First-principles data

* rhombohedral BSeF in R3m, at 600 kelvin: r²SCAN+rVV10 frequency at 50% cumulative lattice thermal conductivity 70 cm-1, frequency at 90% cumulative lattice thermal conductivity 150 cm-1
* amorphous Sb₂TeSe: r²SCAN+rVV10 (remark: a learned potential made the glass; this method failed its lab check; its conductivities tend to be low) Allen–Feldman thermal conductivity κ_AF at T = 600 K 0.163 W/(m·K)
* hexagonal ScPdSb in P6₃mc: r2SCAN average Bader charge of Sc 1.60 e, average Bader charge of Pd -0.98 e, average Bader charge of Sb -0.62 e
* orthorhombic BaCaSn in Pnma, p-type carriers: r²SCAN with spin–orbit coupling (remark: The undoped crystal's own electrons and holes change the coefficient by 10 μV/K or more up to 10¹⁹ per cm³ at 600 K and up to 10²⁰ at 900 K, and the second set's often at heavier doping and lower temperature too. Those values, of which some even have their sign reversed, hang on the gap, and on giving electrons and holes the same relaxation time. r2SCAN usually makes a gap too narrow. HSE06 gives these bands a gap of 0.57 eV) S (300 K, doping 1e+18 cm⁻³) 562 uV/K, S (300 K, doping 1e+19 cm⁻³) 364 uV/K, S (300 K, doping 1e+20 cm⁻³) 172 uV/K, S (300 K, doping 1e+21 cm⁻³) 42 uV/K
* rhombohedral ZnAlSbTe in R3m: DD-r²SCANH with spin-orbit coupling smallest vertical gap relative to the band gap E_g, both from DD-r2SCANH 0.00 eV
* tetragonal YAsSe in P4/nmm: r2SCAN unscreened plasma energy of the conduction electrons 4.93 eV, unscreened plasma energy (minimum over polarisation directions) 0.61 eV, lowest plasmon frequency 17.84 eV, −ε_1/ε_2 at 633 nm 0.18, fraction of incident sunlight absorbed by an opaque specimen 47 %
* orthorhombic ZrWB₂ in Amm2: r2SCAN shear modulus 185 GPa, Young's modulus E 447 GPa, transverse contraction ratio 0.21, density 10.5 g/cm³, K 251 GPa, universal anisotropy index A^U 0.29
* (01-12) Mg₂Ni₃Si Laves phase surface, a half-occupied layer of NiSi termination above Mg: r2SCAN surface energy σ 1.86 J m-2
* trigonal Ba₃SrMo₂O₉ in P-3m1: r²SCAN+U and PBEsol+U (remark: has imaginary modes) high-frequency dielectric constant 5.85, refr. index 2.42, birefringence 0.074, reflectivity below the band gap 0.172, high-frequency polarizability α_∞ 33.8 Å³ per formula unit, largest ω_LO among the polar modes 785 cm-1
* Nb2GaC MAX phase in P63/mmc, +2.4% biaxial strain in the (11-20) plane, other dimensions held: PBEsol density of states within about 0.2 eV of the Fermi energy 0.453 states/eV per atom, strain energy E_s 21.53 meV atom⁻¹, mean in-plane stress (negative in compression) 9.529 GPa
* trigonal La₃LuO₆ in P3m1, +1.2% [0001] uniaxial strain: r2SCAN ε(0) 24.8
* tetragonal K₂HgO₂ in I4/mmm, conduction-band electrons: r²SCAN with spin–orbit coupling peak thermoelectric power factor per relaxation time at 300 K 18 ×10¹⁰ W/(m K² s), peak thermoelectric power factor per relaxation time at 600 K 35 ×10¹⁰ W/(m K² s), peak thermoelectric power factor per relaxation time at 900 K 52 ×10¹⁰ W/(m K² s)
* monoclinic AlSi₃C₃N in Pm, lattice fixed to that of GaSi₃C₃N: r2SCAN calculated electronic band gap 2.96 eV
* cubic Ge(100) with a tetragonal ThOTe(001) overlayer: r²SCAN+rVV10 ideal work of separation 0.860 J m-2, minimum atom–atom distance between film and substrate 3.20 Å, interfacial dipole energy 0.274 eV
* perovskite rubidium calcium hydride, point defect Y_Ca, 1 out of 8: HSE06 (remark: doubtful) net spin magnetization integrated over the cell 0.250 μB, largest single-site spin moment (m_max) 0.085 μB
* elpasolite Cs₂KFeF₆: r²SCAN+U Cs RMS displacement per axis at 0 K 0.047 Å, K RMS displacement per axis at 0 K 0.055 Å, Fe RMS displacement per axis at 0 K 0.042 Å, F RMS displacement per axis at 0 K 0.074 Å
* ZnGa3 in I4/mmm: OFR2 (remark: doubtful: it includes the strain energy of another functional's geometry) formation enthalpy 0.12 eV/atom
* C16H20O3S in Cc: r²SCAN+rVV10 energy offset between the first and second valence bands 0.00 eV
* tetragonal NbPt₉Zn₂ in P4/mmm: r2SCAN absorptive part of the interband relative permittivity at 0.5 eV 33, absorptive part of the interband relative permittivity at 0.75 eV 39, absorptive part of the interband relative permittivity at 1 eV 48, absorptive part of the interband relative permittivity at 1.25 eV 35, absorptive part of the interband relative permittivity at 1.5 eV 36, absorptive part of the interband relative permittivity at 2 eV 45
* trigonal FrMo(SO₄)₂ in P-3: r²SCAN+U energy above the convex hull 0.0 meV atom⁻¹, density 4.31 g/cm³, energy of formation including the spin-orbit interaction -1.854 eV/atom
* triclinic Mn₂V₃Sb(PO₄)₆ in P1: r²SCAN+U second-order elastic constant C44 53.4 GPa, second-order elastic constant C55 59.0 GPa, second-order elastic constant C66 51.0 GPa, second-order elastic constant C14 6.0 GPa, second-order elastic constant C15 3.6 GPa, second-order elastic constant C16 -6.3 GPa
* BiZnIn2O6 in R3: r2SCAN In 5s electron count per atom (filled states) 0.6, occupied In 5s band centre relative to the VBM -6.02 eV, In 5p electron count per atom (filled states) 0.7, occupied In 5p band centre relative to the VBM -4.35 eV, O 2p electron count per atom (filled states) 5.0, occupied O 2p band centre relative to the VBM -3.43 eV
* orthorhombic Sr₄RhTaO₈ in Cmmm, point defect Vac_Rh, under the most favorable growth conditions for the defect: r²SCAN with HSE06 band edges (remark: further charges may be stable) defect formation energy at mid-gap 0.34 eV
* cubic Sc₂IrGa in Fm-3m: r2SCAN CIELAB lightness L* 63, a* 13, b* coordinate in CIELAB colour space -8, chroma in the CIE L*a*b* colour space 15
* tetragonal RbNaCa₂Re₂O₁₀ in P4/nmm: r2SCAN magnetic moment per atom 0.00 μ_B/atom
* AlSb(001) with a TaMoN overlayer: r2SCAN interface energy E_int 0.31 J m-2
* rock salt rubidium bromide: r2SCAN calculated min. direct gap 4.89 eV [experiment: band gap 7.4 eV (rocksalt)]
* rhombohedral Ca₂IrSi in R3m: PBEsol with spin–orbit coupling ħω_p,a 4.3 eV, ħω_p,c 2.8 eV
* orthorhombic Rb₄AuO in Cmcm: r²SCAN+rVV10 R at λ = 450 nm 5 %, R at λ = 550 nm 4 %, R at λ = 633 nm 6 %, R at λ = 650 nm 8 %
* monoclinic Ta₂WO₈ in Cm: r2SCAN (remark: doubtful: two programs disagree under PBEsol) calculated electronic band gap 2.12 eV
* orthorhombic Cu₅As in Cmmm: r2SCAN width of the hyperbolic region 0.00 eV, mean ε2 over 800–2500 nm (interband only, no Drude term) 27
* orthorhombic LiYb₂F₇ in Cmm2: r2SCAN magnetic moment per atom 0.00 μ_B/atom